At the DFT-r2SCAN level, tetragonal SrGa<sub>3</sub>Al [No. 107] shows a formation energy of -0.4 eV/atom.
According to r²SCAN+rVV10, the (010) facet of triclinic C<sub>9</sub>H<sub>7</sub>NaO<sub>7</sub> [No. 2] (outermost layer H, subsurface O, from the bulk band edges) has a surface ionization energy of 6.0 eV.
According to DFT-r2SCAN, Sc4AgAl3 [Pmmm] has a colour CIELAB (L*) of 79, a colour CIELAB (a*) of 0.00, a colour CIELAB (b*) of 3 and a colour CIELAB (C*) of 3.
According to DFT-HSE06, Y6NiI10 [P-1] has a calculated least direct gap of 0.98 eV, a calculated band gap with spin-orbit coupling of 0.87 eV and a calculated least direct gap with spin-orbit coupling of 0.97 eV.
At the DFT-r2SCAN level, MnCrVS4 [Cm] (at 300 K) shows a lattice thermal conductivity within one 100 nm grain (a) of 2.4 W/(m K), a lattice thermal conductivity within one 100 nm grain (b) of 3.3 W/(m K) and a lattice thermal conductivity within one 100 nm grain (c) of 2.2 W/(m K).
According to r²SCAN+U+rVV10, monoclinic NH<sub>4</sub>Ni(HCO<sub>2</sub>)Cl<sub>2</sub> [No. 15] has an isochoric specific heat at 298 K of 0.848 J/(g K).
At the DFT-r2SCAN level, VFe2Rh3 [Cmmm] shows a net magnetic moment of 1.1 μB/atom.
At the r²SCAN+rVV10 level, rhombohedral Rb<sub>2</sub>Zn<sub>3</sub>F<sub>8</sub> [No. 166] shows a bulk modulus of 49 GPa.
At the r²SCAN+rVV10 level, monoclinic Pb<sub>3</sub>Pa<sub>2</sub>Se<sub>8</sub> [No. 12] shows a field gradient Vzz (Pa) of 21.8 ×10²¹ V/m² and a field gradient's asymmetry (Pa) of 0.96.
According to r²SCAN+U, CaAcCr2O8 [I-4m2] has a nearest neighbours (Cr–O) of 1.65 Å, a nearest neighbours (Ac–O) of 2.49 Å and a nearest neighbours (Ca–O) of 2.49 Å.
At the r²SCAN+U shifted to the HSE06 gap level, YBiFe6(BO3)8 [P2] shows a refractive index at long wavelengths of 1.98, an electronic permittivity of 3.93, a refractive index at 589 nm of 2.05, a birefringence at long wavelengths of 0.088, a birefringence at 589 nm of 0.096 and a Abbe number of 20.
According to DFT-r2SCAN, hexagonal HoPdTl [No. 189] has a field gradient Vzz (Tl) of -19.5 ×10²¹ V/m² and a field gradient's asymmetry (Tl) of 0.45.